Rh in R-3m, no. 166
functional: PET-MAD-S 1.6 (machine-learned potential)
cell volume (hexagonal axes): 124.2 Å³
number of atoms in the cell: 9